DFT results

Compound; Symmetry; Functional; Remark; Net moment [μB/formula unit]
ZrCl3; P63/mcm; B3LYP; "it relaxed far from the starting structure; in its own antiferromagnetic order"; 0.00
K2Sr6Cd7Ge39; R3; r2SCAN+rVV10; -; 0.00